Calculated properties

Nb3ZrC4 [Pm-3m, No. 221]
functional: DFT-PBE
remark: doubtful: it includes the strain energy of another functional's geometry
excess enthalpy over a mechanical mixture of Fm-3m ZrC and Fm-3m NbC: -2.720 meV/atom